First-principles data

## Au2Ga2GeO6 (space group #12), under 9 GPa pressure
PBEsol results
lowest q = 0 optical phonon frequency ν_opt (minus sign if imaginary): 89.07 cm^-1

## BiCa2IrO8 (space group #65)
r²SCAN + SOC results
remark: The undoped crystal's own electrons and holes change the coefficient by 10 μV/K or more up to 10¹⁹ per cm³ at 600 K and up to 10²⁰ at 900 K, and the second set's often at heavier doping and lower temperature too. Those values hang on the gap, and on giving electrons and holes the same relaxation time. r2SCAN usually makes a gap too narrow. HSE06 gives these bands a gap of 1.25 eV
intrinsic Seebeck coefficient at 300 K: 283 μV K⁻¹
intrinsic Seebeck coefficient at 600 K: 249 μV K⁻¹
intrinsic Seebeck coefficient at 900 K: 205 μV K⁻¹

## Na2SiAs2 (space group Ibam)
r2SCAN results
pressure derivative of the band gap: 0.5 meV/GPa
calculated bandgap volume deformation potential αV: -0.02 eV
calculated volume deformation potential of the minimum direct band gap: 0.56 eV
bulk modulus (K): 29.8 GPa

## PdSi2Sr (space group #63)
r2SCAN results
free-carrier plasma energy without interband screening: 4.93 eV
smallest eigenvalue of the unscreened plasma frequency tensor: 3.35 eV
ħω of the lowest plasmon: 14.65 eV
localised surface plasmon Q factor (−ε1/ε2) for 633 nm light: 0.29
total solar absorptance of an opaque surface: 44 %
fraction of daylight transmitted by a 10-nm-thick film: 47 %